{"formula": "TaFe2", "sg": "P6_3/mmc, No. 194", "xc": "PBE", "magnetic moment [μB/formula unit]": 0.77}
{"formula": "Nb2Ge", "sg": "Fddd", "xc": "r2SCAN", "magnetic moment [μB/formula unit]": 0.00}